First-principles data

We ran LDA on L12 Ni3Ge (space group Pm-3m, #221) (-4.5% (111) biaxial strain, out-of-plane dimension fixed) and found that its lowest q = 0 optical phonon frequency ν_opt (minus sign if imaginary) is 198.0 1/cm. When niobium germanium carbide MAX phase (space group P63/mmc, #194) is calculated with r2SCAN, the bulk resistivity at room temperature is 20.1 μΩ-cm.